DFT results

Pd₄Zn₂GaSn (P4/mmm), Sn_Pd (q = 0), 32-atom cell | r2SCAN | DOS within ~0.4 eV of EF 0.317 states/eV per atom
Y5Bi4Te (I4/m), neutral Te-on-Y antisite (next to 4 Bi and 2 Te), 30-atom cell | r2SCAN (remark: doubtful) | DOS within ~0.4 eV of EF 0.250 states/eV per atom
NbMoAs₂ (Imm2), 1 + 1 superlattice | LAK | DOS within ~0.4 eV of EF 0.421 states/eV per atom
Ca₅Pt₂ (P1̄), Y_Ca (10-fold site), 1 in 20 | HSE06 | DOS within ~0.4 eV of EF 0.471 states/eV per atom
TaNb₂MoCo₈ (P3m1), at 2.5 GPa | rev-vdW-DF2 | DOS within ~0.4 eV of EF 1.504 states/eV per atom | spin polarisation of the electronic states near the Fermi level -1.99 % | highest spin magnetic moment among all atomic sites 0.183 μ_B
La7Ir2Te2 (Imm2), neutral Te-on-Ir antisite, 33-atom cell | r2SCAN | DOS within ~0.4 eV of EF 0.976 states/eV per atom
TiCo₄Cu (F4̄3m), V_Cu (q = 0), 24-atom cell | PBEsol | DOS within ~0.4 eV of EF 1.253 states/eV per atom | spin polarisation of the electronic states near the Fermi level -50.05 % | M_tot per cell 16.05 μ_B | highest spin magnetic moment among all atomic sites 1.182 μ_B
MgLaAgIn (F4̄3m) | r2SCAN | DOS within ~0.4 eV of EF 0.394 states/eV per atom
MgCu₂In (P6₃/mmc) | PBEsol | DOS within ~0.4 eV of EF 0.283 states/eV per atom
Mo₄Au₃O₁₂ (Im3̄), on the lattice of Mo4Cu3O12 | PBEsol | DOS within ~0.4 eV of EF 0.297 states/eV per atom
IrAl₃ (P6₃/mmc), As_Ir, 5.56% As | r2SCAN+SOC | DOS within ~0.4 eV of EF 0.189 states/eV per atom
La₄SnSe₂S (I4/mmm) | rev-vdW-DF2 | DOS within ~0.4 eV of EF 0.411 states/eV per atom | ΔE_mix vs. I4/mmm La₄SnSe₃ and I4/mmm La₄SnS₃ 0.792 meV per atom
Sc₂Cu₄Al₃Ga₃ (P6/mmm), 2 + 2 superlattice | r2SCAN | DOS within ~0.4 eV of EF 0.286 states/eV per atom
Ta₂Pd₉Zn (P4/mmm) | r2SCAN+SOC | DOS within ~0.4 eV of EF 0.392 states/eV per atom
CuGa4Al (I4/mcm), neutral Cu vacancy, 24-atom cell | r2SCAN | DOS within ~0.4 eV of EF 0.304 states/eV per atom
Ti2RuAu (P4/mmm), Zr substituting for Ti, 1 in 16 | r2SCAN+SOC | DOS within ~0.4 eV of EF 0.843 states/eV per atom
La₂Rh₃Ge (R3̄m) | r2SCAN+D3(BJ) | DOS within ~0.4 eV of EF 0.490 states/eV per atom
TaN (P-62m) | vdW-DF-C09 | DOS within ~0.4 eV of EF 0.115 states/eV per atom
W₂TiMoTe₈ (Pmm2), Sb_Ti, 1 in 4 | r2SCAN+rVV10 | DOS within ~0.4 eV of EF 0.345 states/eV per atom
TiMo7 (P4/mmm), Nb substituting for Mo (site 2 of 4), 1 in 28 | PBEsol | DOS within ~0.4 eV of EF 0.576 states/eV per atom
TaMo₃S₇Te (P3m1), P_S (site 1 of 7), 1 in 28 | r2SCAN+D3(BJ) | DOS within ~0.4 eV of EF 0.223 states/eV per atom
Ba₅SrLa₂In₈ (I4/mmm) | SG4 | DOS within ~0.4 eV of EF 0.739 states/eV per atom
VNiP (P6̄2m), Vac_Ni (q = 0), 27-atom cell | r2SCAN | DOS within ~0.4 eV of EF 0.876 states/eV per atom
Cu₉GaAl₂ (P4/mmm), Cd_Al, 1 in 8 | LDA | DOS within ~0.4 eV of EF 0.272 states/eV per atom
Zr3AlC2 MAX phase (P63/mmc) | LDA | DOS within ~0.4 eV of EF 0.329 states/eV per atom
CaRhSiN (P4/nmm), N_Si (q = 0), 32-atom cell | optB86b-vdW | DOS within ~0.4 eV of EF 0.183 states/eV per atom
MnPd3Pt2 (C2) | LDA (VWN) (remark: not the ground state) | DOS within ~0.4 eV of EF 1.135 states/eV per atom | spin polarisation of the electronic states near the Fermi level 23.36 % | highest spin magnetic moment among all atomic sites 3.842 μ_B
Ti₂Pt₃S₅Se₅ (P3m1) | GFN1-xTB (tight binding) (remark: doubtful: it relaxed to a cell whose proportions differ from the given one's by over 8%) | DOS within ~0.4 eV of EF 1.065 states/eV per atom
Ta₂Nb₄MoW₅ (Cm) | PBEsol | DOS within ~0.4 eV of EF 0.730 states/eV per atom | highest Γ-point phonon frequency of the simulation cell 271.3 cm⁻¹ | ΔE_mix vs. P2/m TaNb₂Mo₃ and P2/m TaNb₂W₃ -0.394 meV per atom
MnRh3Zn4 (P4/mmm), neutral Rh vacancy (8-fold site), 32-atom cell | r2SCAN+rVV10 | DOS within ~0.4 eV of EF 0.401 states/eV per atom | spin polarisation of the electronic states near the Fermi level -19.30 % | M_tot per cell 16.35 μ_B | highest spin magnetic moment among all atomic sites 3.966 μ_B
TiRu₂Al (P4/mmm), Al_Ti (q = 0), 32-atom cell | r2SCAN | DOS within ~0.4 eV of EF 0.615 states/eV per atom
Ti₈Fe₆IrPt (I4/mmm) | HSE12s | DOS within ~0.4 eV of EF 0.366 states/eV per atom